Ga$_2$InTe$_3$ (C2/m), tellurium vacancy (V$_{\mathrm{Te}}$), site 4i at 0.47 0 0.68
functional: DD-RSH-CAM
remark: further charges may be stable
(2+/0) transition level above the valence band: 0.20 eV
(2+/0) transition level below the conduction band: 1.61 eV
(0/−) acceptor level above the valence band: 1.30 eV
(0/−) acceptor level below the conduction band: 0.50 eV
(−/2−) double acceptor level above the valence band: 1.44 eV
(−/2−) double acceptor level below the conduction band: 0.36 eV

wurtzite beryllia, fluorine substitutional on oxygen paired with a beryllium vacancy (F$_{\mathrm{O}}$–V$_{\mathrm{Be}}$)
functional: HSE
(2+/+) double donor level above the valence band: 0.22 eV
(2+/+) double donor level below the conduction band: 9.36 eV
(+/0) donor level above the valence band: 1.16 eV
(+/0) donor level below the conduction band: 8.41 eV
(0/−) acceptor level above the valence band: 1.78 eV
(0/−) acceptor level below the conduction band: 7.79 eV

BaSiP$_2$O$_8$ (C2/m), manganese substitutional on silicon (Mn$_{\mathrm{Si}}$)
functional: r²SCAN with HSE06 band edges
(0/−) acceptor level above the valence band: 3.27 eV
(0/−) acceptor level below the conduction band: 4.12 eV
(−/2−) double acceptor level above the valence band: 4.95 eV
(−/2−) double acceptor level below the conduction band: 2.45 eV

BiPO4 (P21/m), Zr on Bi's site
functional: HSE
(+/0) donor level above the valence band: 3.58 eV
(+/0) donor level below the conduction band: 1.71 eV
(0/−) acceptor level above the valence band: 4.55 eV
(0/−) acceptor level below the conduction band: 0.73 eV

ZrZnBi$_2$O$_6$ (R3), zirconium vacancy (V$_{\mathrm{Zr}}$)
functional: r²SCAN with HSE06 band edges
remark: further charges may be stable
(+/0) donor level above the valence band: 1.04 eV
(+/0) donor level below the conduction band: 3.22 eV
(0/4−) transition level above the valence band: 1.28 eV
(0/4−) transition level below the conduction band: 2.98 eV

α-quartz silicon dioxide, carbon substitutional on oxygen paired with a carbon substitutional on oxygen (C$_{\mathrm{O}}$–C$_{\mathrm{O}}$)
functional: HSE
remark: C_O–C_O(-2) has rearranged away from the named sites; C_O–C_O(-4) may not be converged
(2−/4−) transition level above the valence band: 7.72 eV
(2−/4−) transition level below the conduction band: 0.06 eV

PdGeO$_4$ (C2/m), chlorine substitutional on oxygen (Cl$_{\mathrm{O}}$), site 4i at 0.11 0 0.38
functional: DD-RSH-CAM
remark: further charges may be stable
(+/0) donor level above the valence band: 2.48 eV
(+/0) donor level below the conduction band: 1.59 eV

GaInAg$_2$O$_4$ (P$\bar{3}$m1), fluorine substitutional on oxygen (F$_{\mathrm{O}}$), site 2d at 1/3 2/3 0.42
functional: r²SCAN with HSE06 band edges
(+/0) donor level above the valence band: 1.70 eV
(+/0) donor level below the conduction band: 0.05 eV

LiTa3O8 (C2/c), Ce on Li's site
functional: r²SCAN with HSE06 band edges
remark: further charges may be stable
(3+/2+) triple donor level above the valence band: 2.99 eV
(3+/2+) triple donor level below the conduction band: 1.95 eV
(2+/+) double donor level above the valence band: 4.62 eV
(2+/+) double donor level below the conduction band: 0.32 eV

tungstenite (tungsten disulphide) (P6$_3$/mmc), tungsten vacancy (V$_{\mathrm{W}}$)
functional: r²SCAN
(0/−) acceptor level above the valence band: 0.10 eV
(−/2−) double acceptor level above the valence band: 0.62 eV

monoclinic HfO2 (P21/c), Ba on Hf's site next to La on Hf's site
functional: HSE
remark: the host may rearrange around Ba_Hf–La_Hf(0); the host may rearrange around Ba_Hf–La_Hf(-1)
(0/−) acceptor level above the valence band: 0.86 eV
(0/−) acceptor level below the conduction band: 4.82 eV

cadmium germanium nitride (I$\bar{4}$2d), nitrogen vacancy (V$_{\mathrm{N}}$)
functional: r²SCAN with HSE06 band edges
(3+/2+) triple donor level above the valence band: 0.50 eV
(3+/2+) triple donor level below the conduction band: 1.52 eV
(2+/+) double donor level above the valence band: 0.51 eV
(2+/+) double donor level below the conduction band: 1.51 eV
(+/0) donor level above the valence band: 2.01 eV
(+/0) donor level below the conduction band: 0.02 eV